{"compound": "MnNiO₈Sb₂", "space_group": "Imm2, #44", "method": "r²SCAN+U", "magnetic moment [μB per atom]": 0.42}
{"compound": "FIPd", "space_group": "Pc, #7", "method": "r²SCAN+rVV10", "magnetic moment [μB per atom]": 0.00}